Computed values

Formula  Symmetry  Functional  Formation energy [eV/atom]
GeScV  #139  r²SCAN  -0.70
MgNb4O12V  #1  r²SCAN+U  -2.91
B6Co21Sc2  #225  r²SCAN  -0.19
BCNa  #187  r²SCAN  -0.11